Compound & Method & Remark & Result \\
\hline
MoSe2(0001) covered by CaI2(0001) & r2SCAN+rVV10 & - & W_sep 0.214 J m⁻²; minimum atom–atom distance between film and substrate 3.79 angstrom; interface dipole Δ -0.0940 eV \\
InSb(110) covered by InGaAs2(112) [zincblende (110)] & r2SCAN+rVV10 & - & W_sep 0.620 J m⁻²; minimum atom–atom distance between film and substrate 2.64 angstrom; interface dipole Δ 0.267 eV \\
CaPdF6(01-12) covered by TiS2(0001) & r2SCAN+rVV10 & - & W_sep 0.25 J m⁻²; minimum atom–atom distance between film and substrate 2.92 angstrom; interface dipole Δ -0.27 eV \\
Fm-3m HoS(100) on Fm-3m LiI(100) & r2SCAN+rVV10 & this method failed a lab check: work of separation & W_sep 0.34 J m⁻² \\
Ta(110) coating on Sr-ended orthorhombic perovskite-type SrHfO3(101) & r2SCAN+rVV10 & this method failed a lab check: a work of adhesion's change between two substrates & W_sep 1.42 J m⁻²; work of adhesion Wad (at most 2γ_metal) 1.42 J m⁻²; wetting angle 120 degrees \\
I4/mcm Zr2Ni(101) on I4/mcm Hf2Ge(101) & r2SCAN+rVV10 & - & W_sep 4.35 J m⁻²; minimum atom–atom distance between film and substrate 2.56 angstrom; work function of the film minus that of the substrate 0.02 eV \\
NbFeSb(110) covered by AgAlSe2(101) & r2SCAN+rVV10 & - & W_sep 1.49 J m⁻²; minimum atom–atom distance between film and substrate 2.42 angstrom; interface dipole Δ 0.49 eV \\
Cr(110) on LiTaO3(10−10) (lithium niobate structure) & r2SCAN+rVV10 & this method failed a lab check: a work of adhesion's change between two substrates & W_sep 1.88 J m⁻²; work of adhesion Wad (at most 2γ_metal) 1.88 J m⁻²; wetting angle 114 degrees \\
TiC(100) covered by Ir3Si4(100) & r2SCAN+rVV10 & - & W_sep 3.03 J m⁻²; minimum atom–atom distance between film and substrate 1.78 angstrom; work function of the film minus that of the substrate -0.179 eV \\
WSi2(101) covered by hexagonal C(0001) & r2SCAN+rVV10 & - & W_sep 0.397 J m⁻²; minimum atom–atom distance between film and substrate 3.39 angstrom; work function of the film minus that of the substrate -1.00 eV \\
TiAlN2(001) [rock salt (100)] covered by ScAs(100) & r2SCAN+rVV10 & - & W_sep 1.37 J m⁻²; minimum atom–atom distance between film and substrate 2.49 angstrom; work function of the film minus that of the substrate 2.68 eV \\
Fm-3m Ir2P(100) on Fm-3m MgO(100) & r2SCAN+rVV10 & this method failed a lab check: work of separation & W_sep 1.17 J m⁻² \\
AlInP2(100) [zincblende (110)] covered by Ga2AsP(112) [zincblende (110)], lattice match 4 & r2SCAN+rVV10 & - & W_sep 2.02 J m⁻²; d_min across the interface 2.36 angstrom; interface dipole Δ 0.00 eV \\
Fm-3m CdF2(111) on Fm-3m Xe(111) & r2SCAN+rVV10 & - & W_sep 0.181 J m⁻²; minimum atom–atom distance between film and substrate 3.29 angstrom; interface dipole Δ 0.221 eV \\
Pd(111) coating on X2 oxyorthosilicate-type Y2SiO5(−111) & r2SCAN+rVV10 & this method failed a lab check: a work of adhesion's change between two substrates & W_sep 1.20 J m⁻²; work of adhesion Wad (at most 2γ_metal) 1.20 J m⁻²; wetting angle 112 degrees \\
Pd3Te2(010) covered by Pt(100) & r2SCAN+rVV10 & - & W_sep 3.06 J m⁻²; minimum atom–atom distance between film and substrate 2.56 angstrom; work function of the film minus that of the substrate 1.06 eV \\
Ba3MgNb2O9(11-20) covered by InP(110) & r2SCAN+rVV10 & - & W_sep 0.99 J m⁻²; minimum atom–atom distance between film and substrate 2.18 angstrom; interface dipole Δ 1.18 eV \\
P63mc AlN(11-20) on Immm Na2PtO2(001), fit 3 & r2SCAN+rVV10 & - & W_sep 1.14 J m⁻²; minimum atom–atom distance between film and substrate 1.91 angstrom; interface dipole Δ 2.76 eV \\
Cmcm YGe(001) on Pnma NiSi(011) & r2SCAN+rVV10 & - & W_sep 2.34 J m⁻²; minimum atom–atom distance between film and substrate 2.32 angstrom; work function of the film minus that of the substrate -1.57 eV \\
I-42d CuInSe2(110) on I-42d CuGaSe2(110) & r2SCAN+rVV10 & - & W_sep 1.10 J m⁻²; minimum atom–atom distance between film and substrate 2.38 angstrom; interface dipole Δ 0.0122 eV \\
Ca3SiO(100) covered by AlGaAs2(100) [zincblende (110)] & r2SCAN+rVV10 & - & W_sep 1.14 J m⁻²; minimum atom–atom distance between film and substrate 2.29 angstrom; interface dipole Δ 2.52 eV \\
WSe2(0001) covered by AlInAs2(100) [zincblende (110)], lattice match 2 & r2SCAN+rVV10 & - & W_sep 0.266 J m⁻²; minimum atom–atom distance between film and substrate 3.46 angstrom; interface dipole Δ 0.0722 eV \\
TlSe(110) covered by Pb3O4(110) & r2SCAN+rVV10 & - & W_sep 0.37 J m⁻²; minimum atom–atom distance between film and substrate 2.74 angstrom; interface dipole Δ -0.11 eV \\
CaMg2N2(10-11) covered by YPd3(110) & r2SCAN+rVV10 & this method failed a lab check: work of separation & W_sep 1.61 J m⁻² \\